Simulation summary

[HSE06] GdYSc2O6 [Pmn21] (remark: another spin order may be lower): magnetic moment = 7.0 μB per formula unit
[mBEEF] Ti6SnTe2 [P-62m] (remark: another spin order may be lower): magnetic moment = 1.77 μB per formula unit